| compound | space group | theory | remark | result |
|---|---|---|---|---|
| tetragonal BeCa2Ge2O7 | P-42_1m | hybrid DFT (HSE06) | - | calculated minimum direct band gap 5.75 eV; calculated band gap with SOC 5.62 eV |
| orthorhombic Ti-Ta-Rh compound TiTaRh | Cmcm | DFT (r2SCAN) | metallic, and in good metals electrons carry most of the heat | bulk/shear modulus ratio 2.70; longitudinal sound velocity 5.13 km s⁻¹; shear sound velocity 2.55 km s⁻¹; v_m 2.87 km s⁻¹; T_D 340 K; minimum lattice thermal conductivity 0.90 W/(m K) |
| orthorhombic cesium cadmium silicide Cs2CdSi | Cmcm | PET-OMat-S (machine-learned potential) | - | G_H 6.25 GPa; Hill Young's modulus E_H 15.82 GPa; Poisson's ratio ν_H in the Hill approximation 0.265; longitudinal sound speed in the polycrystalline material 2.216 km s⁻¹; transverse wave speed c_T in a polycrystalline solid 1.252 km s⁻¹; Debye temperature from elastic constants 119.0 K |
| hexagonal niobium vanadium boride Nb2VB6 | P6/mmm | DFT (r2SCAN) | - | E_f -0.8 eV/atom |